DFT results

tetragonal BaPtGe2Si (I4mm) by r2SCAN meta-GGA => real part of the dielectric function at 633 nm 0.79, imaginary part of the dielectric function at 633 nm 15
rhombohedral MgInAlO4 (R3m) by MACE-MPA-0 (machine-learned potential) => minimum optical phonon frequency ω_min at the Γ point (imaginary modes negative) 118.9 cm^-1
cubic ordered Al0.5Ga0.5Co (Fm-3m) by PET-OMat-S (machine-learned potential) => minimum optical phonon frequency ω_min at the Γ point (imaginary modes negative) 217.4 cm^-1
trigonal PdNiIn2Bi (P3m1), neutral Bi vacancy defect, 30-atom cell by HSE06 hybrid DFT => electronic density of states near the Fermi level (within about 0.4 eV) 0.380 states/eV per atom
rhombohedral FeScF6 (R-3), at 300 K by r2SCAN+U => frequency at which the normalised accumulated lattice thermal conductivity reaches 50% 93 cm^-1, frequency at which the normalised accumulated lattice thermal conductivity reaches 90% 350 cm^-1
monoclinic Ti2Ni3 (C2/m) by DFT (PBEsol) => electronic density of states near the Fermi level (within about 0.2 eV) 0.947 states/eV per atom, Voigt–Reuss–Hill shear modulus 56.17 GPa, Young's modulus E in the Hill approximation 152.8 GPa, isotropically averaged Drude plasma energy 2.864 eV, direction-averaged resistivity scaling figure of merit (ρ0λ) 14.22 10⁻¹⁶ Ω m², ν (Hill average) 0.360
hexagonal Hf6PtAl2 (P-62m) by r2SCAN meta-GGA (remark: metallic, and in good metals electrons carry most of the heat) => electron thermal conductivity at 300 K via the Wiedemann–Franz relation (PBEsol including spin–orbit interaction) 7.1 W m-1 K-1, bulk/shear modulus ratio 1.84, longitudinal wave velocity 4.31 km/s, transverse elastic wave velocity vt 2.42 km/s, average speed of sound 2.69 km/s, ΘD 295 K, minimum phonon thermal conductivity 0.69 W m-1 K-1
tetragonal Hf3Zn2Al (P4/mmm) by r2SCAN meta-GGA => mean atoms-in-molecules (AIM) basin volume for Hf 17.1 Å3, mean atoms-in-molecules (AIM) basin volume for Zn 18.6 Å3, mean atoms-in-molecules (AIM) basin volume for Al 19.4 Å3
cubic La2Bi2O7 (Fd-3m) by r2SCAN, from the optical spectrum => Drude plasma energy ħω_p 1.65 eV
trigonal Sr2Bi2S5 (P-3m1) by r2SCAN+rVV10 => total magnetic moment per atom 0.00 μ_B/atom
La2NiCu3 (Pmm2) by r2SCAN meta-GGA => reflectivity for light of wavelength 450 nm 51 %, reflectivity for light of wavelength 550 nm 55 %, reflectivity for light of wavelength 633 nm 59 %, reflectivity for light of wavelength 650 nm 60 %
tetragonal TaIr2In (P4/mmm) by v2-sregTM => calculated energy band gap 0.00 eV
W4Mo5 (I4/mmm) by r2SCAN meta-GGA => real part of the dielectric function at 633 nm 4.2, imaginary part of the dielectric function at 633 nm 30
BaSr2CaCl8 (Pmmm) by r2SCAN+rVV10 => main component Vzz of the EFG tensor at Ba 0.75 ×10²¹ V/m², quadrupole asymmetry parameter for barium 0.92, abs(CQ) for Ba 4.26 MHz, highest nuclear quadrupole resonance frequency of barium 2.41 MHz, main component Vzz of the EFG tensor at Sr 0.44 ×10²¹ V/m², quadrupole asymmetry parameter for strontium 0.78
MgBi2 (Cmcm) by r2SCAN+rVV10 => exfoliation energy per unit area 41.5 meV/Å², energy of exfoliation 132 meV atom⁻¹, exfoliation energy E_exf with the layer frozen at its bulk geometry 61.0 meV/Å², exfoliation energy relative to a lower-energy bulk stacking 46.9 meV/Å², density of states D(EF) of the free-standing layer 0.36 per eV per atom
monoclinic PtCr2O8 (C2/m) by r2SCAN + spin-orbit coupling (remark: The undoped crystal's own electrons and holes change the coefficient by 10 μV/K or more up to 10¹⁹ per cm³ at 900 K, and the second set's often at heavier doping and lower temperature too. Those values, of which some even have their sign reversed, hang on the gap, and on giving electrons and holes the same relaxation time. r2SCAN usually makes a gap too narrow. HSE06 gives these bands a gap of 2.12 eV) => Seebeck coefficient S (undoped, DOS scattering, 600 K) -595 μV/K, Seebeck coefficient S (undoped, DOS scattering, 900 K) -377 μV/K
monoclinic Pb3Zr2TiO9 (Cm) by r2SCAN meta-GGA => effective hole mass parallel to b 0.55 m_0, mh at 4° to the (100) plane normal 0.58 m_0, effective mass of holes at 4° to the c-axis 1.4 m_0
orthorhombic HfO2 (Pca21), C dopant on an O site, site 4a at 0.23 0.96 0.75 by HSE06 hybrid DFT => PL FWHM (300 K, electron capture, initial charge -1) 0.65 eV
La2MgPd3P4 (P-4m2) by r2SCAN meta-GGA => interband part of Im ε(ω) at a photon energy of 0.5 eV 42, interband part of Im ε(ω) at a photon energy of 0.75 eV 26, interband part of Im ε(ω) at a photon energy of 1 eV 23, interband part of Im ε(ω) at a photon energy of 1.25 eV 14, interband part of Im ε(ω) at a photon energy of 1.5 eV 12, interband part of Im ε(ω) at a photon energy of 2 eV 13
monoclinic ordered Rb0.5K0.5RuS2 (C2) by r2SCAN+rVV10 => energy above the ground-state hull 122 meV atom⁻¹, cohesive energy Ec 4.20 eV/atom, density 3.84 g/cm³
tetragonal ordered Mg0.2Hg0.8Te(100) (I-4m2), outermost layer MgHg4Te5, subsurface MgHg4Te5 by r2SCAN+rVV10 => surface formation energy 0.30 J m⁻²
HfZrSnSe5Te (Cm) by HSE06+D3(BJ) => calculated energy band gap 0.43 eV
Ag2GeP2 (I-42d) by r2SCAN meta-GGA => main component Vzz of the EFG tensor at Ag 14.6 ×10²¹ V/m², quadrupole asymmetry parameter for silver 0.07, main component Vzz of the EFG tensor at Ge 4.93 ×10²¹ V/m², quadrupole asymmetry parameter for germanium 0.00, abs(CQ) for Ge 23.4 MHz, highest nuclear quadrupole resonance frequency of germanium 3.89 MHz
tetragonal Cr3Ni2 (P4/mmm) by DFT (PBEsol) (remark: doubtful) => Voigt–Reuss–Hill shear modulus 65.83 GPa, Young's modulus E in the Hill approximation 176.7 GPa, elastic stiffness constant C11 248.8 GPa, elastic stiffness constant C12 192.2 GPa, elastic stiffness constant C13 168.6 GPa, elastic stiffness constant C33 182.4 GPa